Simulation summary

formula & symmetry & method & r2SCAN full-QHA average linear CTE at room temperature [ppm/K] \\
\hline
TiWRe2 & Fm-3m, no. 225 & r2SCAN, fully quasi-harmonic & 4.9 \\